First-principles data

With r²SCAN, we obtain for Pt3Zn [I4/mmm] an ωp of 3.74 eV, a square root of the mean-square Fermi velocity of 3.32 ×10⁵ m/s, a ρλ of 13.0 ×10⁻¹⁶ Ω m², a minimum unscreened plasma frequency of 2.32 eV, a plasma frequency along the direction where it is highest of 4.27 eV and a figure of merit ρλ along the optimal transport axis of 9.77 ×10⁻¹⁶ Ω m².

Calculations on CeFe4Sb12 [Im-3] with r²SCAN yield an ωp of 0.93 eV, a square root of the mean-square Fermi velocity of 1.90 ×10⁵ m/s, a ρλ of 116 ×10⁻¹⁶ Ω m² and a transport spin polarization Pt of 100 %.

Calculations on Sr2Au3Ge [Pmm2] with r²SCAN yield an ωp of 4.13 eV, a square root of the mean-square Fermi velocity of 6.86 ×10⁵ m/s, a ρλ of 20.8 ×10⁻¹⁶ Ω m², a minimum unscreened plasma frequency of 3.82 eV, a plasma frequency along the direction where it is highest of 4.34 eV and a figure of merit ρλ along the optimal transport axis of 18.7 ×10⁻¹⁶ Ω m².

With r²SCAN, we obtain for Eu3SiO6 [Cmc21] an ωp of 0.30 eV, a square root of the mean-square Fermi velocity of 0.20 ×10⁵ m/s, a ρλ of 127 ×10⁻¹⁶ Ω m², a minimum unscreened plasma frequency of 0.14 eV, a plasma frequency along the direction where it is highest of 0.40 eV and a figure of merit ρλ along the optimal transport axis of 85.8 ×10⁻¹⁶ Ω m².

With r²SCAN, we obtain for K2NiF4-type Ba2RuO4 [I4/mmm] an ωp of 2.42 eV, a square root of the mean-square Fermi velocity of 3.51 ×10⁵ m/s, a ρλ of 31.7 ×10⁻¹⁶ Ω m², a minimum unscreened plasma frequency of 0.55 eV, a plasma frequency along the direction where it is highest of 2.94 eV and a figure of merit ρλ along the optimal transport axis of 21.8 ×10⁻¹⁶ Ω m².

With r²SCAN, we obtain for Sr2Rh4IrSb3 [P-4m2] an ωp of 2.80 eV, a square root of the mean-square Fermi velocity of 3.48 ×10⁵ m/s, a ρλ of 24.0 ×10⁻¹⁶ Ω m², a minimum unscreened plasma frequency of 1.05 eV, a plasma frequency along the direction where it is highest of 3.35 eV and a figure of merit ρλ along the optimal transport axis of 17.1 ×10⁻¹⁶ Ω m².

Calculations on Y2Rh6BC [Fm-3m] with r²SCAN yield an ωp of 2.92 eV, a square root of the mean-square Fermi velocity of 2.64 ×10⁵ m/s and a ρλ of 17.1 ×10⁻¹⁶ Ω m².

Calculations on Sc6CuAl3 [P21/m] with r²SCAN yield an ωp of 1.65 eV, a square root of the mean-square Fermi velocity of 1.74 ×10⁵ m/s, a ρλ of 34.3 ×10⁻¹⁶ Ω m², a minimum unscreened plasma frequency of 1.35 eV, a plasma frequency along the direction where it is highest of 1.86 eV and a figure of merit ρλ along the optimal transport axis of 26.7 ×10⁻¹⁶ Ω m².

Calculations on Sc2Ni9Al [P4/mmm] with r²SCAN yield an ωp of 3.22 eV, a square root of the mean-square Fermi velocity of 2.63 ×10⁵ m/s, a ρλ of 15.7 ×10⁻¹⁶ Ω m², a minimum unscreened plasma frequency of 2.85 eV, a plasma frequency along the direction where it is highest of 3.39 eV and a figure of merit ρλ along the optimal transport axis of 14.2 ×10⁻¹⁶ Ω m².

Calculations on Y3Zn4In2 [C2/m] with r²SCAN yield an ωp of 3.95 eV, a square root of the mean-square Fermi velocity of 4.89 ×10⁵ m/s, a ρλ of 16.7 ×10⁻¹⁶ Ω m², a minimum unscreened plasma frequency of 3.43 eV, a plasma frequency along the direction where it is highest of 4.47 eV and a figure of merit ρλ along the optimal transport axis of 12.9 ×10⁻¹⁶ Ω m².

With r²SCAN, we obtain for Sc4InSe6 [Cmcm] an ωp of 1.83 eV, a square root of the mean-square Fermi velocity of 3.35 ×10⁵ m/s, a ρλ of 52.6 ×10⁻¹⁶ Ω m², a minimum unscreened plasma frequency of 0.61 eV, a plasma frequency along the direction where it is highest of 2.65 eV and a figure of merit ρλ along the optimal transport axis of 25.8 ×10⁻¹⁶ Ω m².

With r²SCAN, we obtain for Pt6SnSb [P4/mmm] an ωp of 3.02 eV, a square root of the mean-square Fermi velocity of 3.92 ×10⁵ m/s, a ρλ of 22.4 ×10⁻¹⁶ Ω m², a minimum unscreened plasma frequency of 2.55 eV, a plasma frequency along the direction where it is highest of 3.22 eV and a figure of merit ρλ along the optimal transport axis of 19.4 ×10⁻¹⁶ Ω m².

With r²SCAN, we obtain for ZrPdAgIn [F-43m] an ωp of 3.92 eV, a square root of the mean-square Fermi velocity of 5.52 ×10⁵ m/s and a ρλ of 18.0 ×10⁻¹⁶ Ω m².

Calculations on YZrFe4Si4 [P4/mmm] with r²SCAN yield an ωp of 3.53 eV, a square root of the mean-square Fermi velocity of 4.51 ×10⁵ m/s, a ρλ of 19.7 ×10⁻¹⁶ Ω m², a minimum unscreened plasma frequency of 3.50 eV, a plasma frequency along the direction where it is highest of 3.58 eV and a figure of merit ρλ along the optimal transport axis of 19.5 ×10⁻¹⁶ Ω m².

Calculations on La4Cu3Si [Pmm2] with r²SCAN yield an ωp of 1.94 eV, a square root of the mean-square Fermi velocity of 2.08 ×10⁵ m/s, a ρλ of 31.1 ×10⁻¹⁶ Ω m², a minimum unscreened plasma frequency of 0.70 eV, a plasma frequency along the direction where it is highest of 2.44 eV and a figure of merit ρλ along the optimal transport axis of 20.7 ×10⁻¹⁶ Ω m².

Calculations on SrMg [Pm-3m] with r²SCAN yield an ωp of 4.72 eV, a square root of the mean-square Fermi velocity of 5.98 ×10⁵ m/s and a ρλ of 14.4 ×10⁻¹⁶ Ω m².

Calculations on La4ScMg [P4/mmm] with r²SCAN yield an ωp of 3.26 eV, a square root of the mean-square Fermi velocity of 3.94 ×10⁵ m/s, a ρλ of 19.0 ×10⁻¹⁶ Ω m², a minimum unscreened plasma frequency of 2.42 eV, a plasma frequency along the direction where it is highest of 3.60 eV and a figure of merit ρλ along the optimal transport axis of 15.7 ×10⁻¹⁶ Ω m².

With r²SCAN, we obtain for CsRh2O4 [Pmmn] an ωp of 1.66 eV, a square root of the mean-square Fermi velocity of 1.82 ×10⁵ m/s, a ρλ of 37.1 ×10⁻¹⁶ Ω m², a minimum unscreened plasma frequency of 0.16 eV, a plasma frequency along the direction where it is highest of 2.07 eV and a figure of merit ρλ along the optimal transport axis of 24.9 ×10⁻¹⁶ Ω m².

Calculations on Rh4AsP [R-3m] with r²SCAN yield an ωp of 6.21 eV, a square root of the mean-square Fermi velocity of 8.19 ×10⁵ m/s, a ρλ of 10.6 ×10⁻¹⁶ Ω m², a minimum unscreened plasma frequency of 5.90 eV, a plasma frequency along the direction where it is highest of 6.36 eV and a figure of merit ρλ along the optimal transport axis of 10.1 ×10⁻¹⁶ Ω m².

With r²SCAN, we obtain for Zr6Co2Ag [Immm] an ωp of 1.71 eV, a square root of the mean-square Fermi velocity of 1.67 ×10⁵ m/s, a ρλ of 30.4 ×10⁻¹⁶ Ω m², a minimum unscreened plasma frequency of 1.67 eV, a plasma frequency along the direction where it is highest of 1.77 eV and a figure of merit ρλ along the optimal transport axis of 28.6 ×10⁻¹⁶ Ω m².

With r²SCAN, we obtain for Fe2RhAu [I4/mmm] an ωp of 6.04 eV, a square root of the mean-square Fermi velocity of 5.81 ×10⁵ m/s, a ρλ of 9.96 ×10⁻¹⁶ Ω m², a minimum unscreened plasma frequency of 5.97 eV, a plasma frequency along the direction where it is highest of 6.07 eV and a figure of merit ρλ along the optimal transport axis of 9.19 ×10⁻¹⁶ Ω m².

With r²SCAN, we obtain for Sc2Pt3Cu2 [C2/m] an ωp of 4.79 eV, a square root of the mean-square Fermi velocity of 5.75 ×10⁵ m/s, a ρλ of 13.0 ×10⁻¹⁶ Ω m², a minimum unscreened plasma frequency of 4.03 eV, a plasma frequency along the direction where it is highest of 5.59 eV and a figure of merit ρλ along the optimal transport axis of 9.76 ×10⁻¹⁶ Ω m².

Calculations on CaMg14Ga [Amm2] with r²SCAN yield an ωp of 4.68 eV, a square root of the mean-square Fermi velocity of 6.68 ×10⁵ m/s, a ρλ of 16.0 ×10⁻¹⁶ Ω m², a minimum unscreened plasma frequency of 4.23 eV, a plasma frequency along the direction where it is highest of 4.98 eV and a figure of merit ρλ along the optimal transport axis of 14.5 ×10⁻¹⁶ Ω m².

Calculations on Sc6RuGa2 [P-62m] with r²SCAN yield an ωp of 2.28 eV, a square root of the mean-square Fermi velocity of 2.57 ×10⁵ m/s, a ρλ of 27.7 ×10⁻¹⁶ Ω m², a minimum unscreened plasma frequency of 1.32 eV, a plasma frequency along the direction where it is highest of 3.47 eV and a figure of merit ρλ along the optimal transport axis of 13.2 ×10⁻¹⁶ Ω m².